Computed values

With r²SCAN+rVV10, we obtain for silicon-boron-carbon-nitrogen glass (6 at.% Si, 77 at.% B, 12 at.% C and 5 at.% N, 1.938 g/cc) (remark: a learned potential made the glass) a harmonic heat capacity at 500 K of 1.55 J/(g K) and a harmonic heat capacity at 600 K of 1.68 J/(g K).
With r²SCAN+rVV10, we obtain for Ta0.58Pb0.36Nb0.06Ox glass (remark: a learned potential made the glass) a harmonic heat capacity at 500 K of 0.306 J/(g K) and a harmonic heat capacity at 600 K of 0.315 J/(g K).
With r²SCAN+rVV10, we obtain for amorphous Ta54Si25Zr21 oxide (remark: a learned potential made the glass) a harmonic heat capacity at 500 K of 0.436 J/(g K) and a harmonic heat capacity at 600 K of 0.455 J/(g K).
Calculations on tin zinc indium oxide glass (Sn0.51Zn0.35In0.14O1.58) with r²SCAN+rVV10 (remark: a learned potential made the glass) yield a harmonic heat capacity at 500 K of 0.465 J/(g K) and a harmonic heat capacity at 600 K of 0.479 J/(g K).
With r²SCAN+rVV10, we obtain for indium tin zinc oxide glass (In0.37Sn0.36Zn0.27O1.545) (remark: a learned potential made the glass) a harmonic heat capacity at 100 K of 0.173 J/(g K), a harmonic heat capacity at 150 K of 0.252 J/(g K), a harmonic heat capacity at 200 K of 0.313 J/(g K), a harmonic heat capacity at 250 K of 0.357 J/(g K), a harmonic heat capacity at 300 K of 0.389 J/(g K) and a harmonic heat capacity at 400 K of 0.429 J/(g K).
Calculations on B0.5N0.5:H glass (10 at.% H, 3.070 g/cc) with r²SCAN+rVV10 (remark: a learned potential made the glass; the glass is under strong stress) yield a harmonic heat capacity at 500 K of 1.35 J/(g K) and a harmonic heat capacity at 600 K of 1.53 J/(g K).
Calculations on hafnium tellurium oxide glass (Te/(Hf+Te) = 0.12) with r²SCAN+rVV10 (remark: a learned potential made the glass) yield a harmonic heat capacity at 100 K of 0.121 J/(g K), a harmonic heat capacity at 150 K of 0.178 J/(g K), a harmonic heat capacity at 200 K of 0.222 J/(g K), a harmonic heat capacity at 250 K of 0.255 J/(g K), a harmonic heat capacity at 300 K of 0.279 J/(g K) and a harmonic heat capacity at 400 K of 0.310 J/(g K).
With r²SCAN+rVV10, we obtain for Si0.42Al0.34Sr0.24Ox glass (remark: a learned potential made the glass) a harmonic heat capacity at 500 K of 0.790 J/(g K) and a harmonic heat capacity at 600 K of 0.832 J/(g K).
With r²SCAN+rVV10, we obtain for Ga–Te–Se glass (14 at.% Ga, 22 at.% Te and 64 at.% Se) (remark: a learned potential made the glass) a harmonic heat capacity at 100 K of 0.208 J/(g K), a harmonic heat capacity at 150 K of 0.242 J/(g K), a harmonic heat capacity at 200 K of 0.257 J/(g K), a harmonic heat capacity at 250 K of 0.266 J/(g K), a harmonic heat capacity at 300 K of 0.270 J/(g K) and a harmonic heat capacity at 400 K of 0.275 J/(g K).
Calculations on Si–Te glass (35 at.% Si and 65 at.% Te) with r²SCAN+rVV10 (remark: a learned potential made the glass) yield a harmonic heat capacity at 500 K of 0.260 J/(g K) and a harmonic heat capacity at 600 K of 0.263 J/(g K).
With r²SCAN+rVV10, we obtain for Ge–Si–S glass (10 at.% Ge, 5 at.% Si and 85 at.% S) (remark: a learned potential made the glass) a harmonic heat capacity at 100 K of 0.343 J/(g K), a harmonic heat capacity at 150 K of 0.449 J/(g K), a harmonic heat capacity at 200 K of 0.521 J/(g K), a harmonic heat capacity at 250 K of 0.568 J/(g K), a harmonic heat capacity at 300 K of 0.600 J/(g K) and a harmonic heat capacity at 400 K of 0.637 J/(g K).
Calculations on Al0.61Ca0.17B0.14Si0.08Ox glass with r²SCAN+rVV10 (remark: a learned potential made the glass) yield a harmonic heat capacity at 100 K of 0.266 J/(g K), a harmonic heat capacity at 150 K of 0.432 J/(g K), a harmonic heat capacity at 200 K of 0.571 J/(g K), a harmonic heat capacity at 250 K of 0.686 J/(g K), a harmonic heat capacity at 300 K of 0.779 J/(g K) and a harmonic heat capacity at 400 K of 0.911 J/(g K).
With r²SCAN+rVV10, we obtain for Zr-Hf-Al-O-N glass (cation ratio Zr:Hf:Al = 69:24:7, N/(N+O) = 0.5) (remark: a learned potential made the glass) a harmonic heat capacity at 500 K of 0.435 J/(g K) and a harmonic heat capacity at 600 K of 0.450 J/(g K).
With r²SCAN+rVV10, we obtain for Si0.54Ca0.27La0.19Ox glass (remark: a learned potential made the glass) a harmonic heat capacity at 500 K of 0.702 J/(g K) and a harmonic heat capacity at 600 K of 0.736 J/(g K).
Calculations on silicon-boron-carbon-nitrogen glass (18 at.% Si, 49 at.% B, 6 at.% C and 27 at.% N, 2.467 g/cc) with r²SCAN+rVV10 (remark: a learned potential made the glass) yield a harmonic heat capacity at 100 K of 0.186 J/(g K), a harmonic heat capacity at 150 K of 0.372 J/(g K), a harmonic heat capacity at 200 K of 0.557 J/(g K), a harmonic heat capacity at 250 K of 0.726 J/(g K), a harmonic heat capacity at 300 K of 0.871 J/(g K) and a harmonic heat capacity at 400 K of 1.10 J/(g K).